Simulation summary

monoclinic sodium manganese dioxide by r2SCAN+U and HSE06 -> strongest infrared line 479 cm-1, strongest infrared line's intensity 1290 km/mol, total infrared intensity 2244 km/mol, highest polar longitudinal frequency 729 cm-1